Computed values

Crystal & Space group & Functional & ΔE_MLIP (lowest alternative structure found minus the crystal, both MLIP-relaxed only) [meV atom⁻¹] \\
\hline
tetragonal lanthanum protactinium oxide (LaPaO4) & I41/amd & the learned potential PET-MAD & -28 \\